Calculated properties

At the r2SCAN meta-GGA level, Pd₂AgSn₆ (Immm, no. 71) shows a volume of the unit cell (Z = 2) of 424.6 Å³.
At the DFT (PBEsol) level, chalcopyrite-type zinc tin antimonide shows a unit cell volume (Z = 4) of 496.5 Å³.
According to MACE-MPA-0 (machine-learned potential), CuAlCr₂Te₆ (R3, no. 146) has a cell volume (hexagonal axes) of 761.7 Å³ and a number of atoms in the cell of 30.
According to r2SCAN meta-GGA, LiCo₂Rh (P3m1, no. 156) has a volume of the unit cell of 49.12 Å³ and a number of atoms in the cell of 4.
According to rev-vdW-DF2, GaGe₂SbTe₅ (P3m1, no. 156) has a conventional cell volume (Z = 1) of 255.5 Å³ and a volume per atom of 28.39 Å³.
According to DFT (PBE), cubic bismuth(III) fluoride has a unit cell volume of 193.4 Å³ and a number of atoms in the cell of 16.
At the r²SCAN+rVV10 level, orthorhombic germanium(II) sulfide (Pnma, no. 62) shows a volume of the unit cell (8 atoms) of 168.5 Å³.
At the vdW-DF3-opt2 level, Pd3Si (Pnma) shows a unit cell volume of 232.3 Å³ and a number of atoms in the cell of 16.
At the r2SCAN meta-GGA level, Dy₅Tm₃Ir₂In₂ (F-43m, no. 216) shows a conventional cell volume (Z = 8) of 2478 Å³.
At the SG4 level, Hf₄TeS (Amm2, no. 38) shows a unit cell volume (12 atoms) of 247.7 Å³.
According to r²SCAN+rVV10, hexagonal samarium(III) phosphate has a cell volume V of 267.5 Å³, a number of atoms in the cell of 18 and a volume per atom of 14.86 Å³.
According to r2SCAN meta-GGA, YAgGe (P-62m) has a volume of the unit cell (9 atoms) of 185.9 Å³ and a volume per atom of 20.66 Å³.
According to r²SCAN+rVV10, ZnAu₃GaSe₄ (P2/m, no. 10) has a volume of the unit cell (72 atoms) of 1697 Å³.
At the r²SCAN+rVV10 level, RhVS₄ (P4₁, no. 76) shows a conventional cell volume (Z = 4) of 421.7 Å³.
At the r2SCAN meta-GGA level, SrRhZn (P4/nmm, no. 129) shows a conventional cell volume of 133.7 Å³ and a number of formula units Z of 2.
At the PET-MAD-S 1.6 (machine-learned potential) level, Ge₂Si₇C (Cm, no. 8) shows a cell volume (Z = 2) of 375.6 Å³ and a volume per atom of 18.78 Å³.